| Crystal | System | Functional | Remark | (+1/0) charge transition level above the VBM [eV] | (+1/0) charge transition level below the CBM [eV] |
|---|---|---|---|---|---|
| 1:2 ordered perovskite barium magnesium niobate | La_Ba defect, site 1a at 0 0 0 | DD-RSH-CAM | further charges may be stable | 4.84 | 0.54 |